Simulation summary

Q: What does r2SCAN meta-GGA give for HfTiZn [P4/mmm]?
A: The cell volume V is 106.9 Å³ and the number of formula units Z is 2.

Q: What does r2SCAN meta-GGA give for Nb$_{3}$AlN$_{2}$ [P6$_{3}$/mmc]?
A: The unit cell volume is 157.5 Å³ and the number of atoms in the cell is 12.

Q: What does r2SCAN meta-GGA give for K$_{2}$CoS$_{2}$ [Ibam]?
A: The unit cell volume is 512.6 Å³ and the number of atoms in the cell is 20.

Task: estimate the r2SCAN+rVV10 result for AgZnVO4 [I-4].
Answer: unit cell volume (14 atoms) 209.5 Å³ and volume per atom 14.96 Å³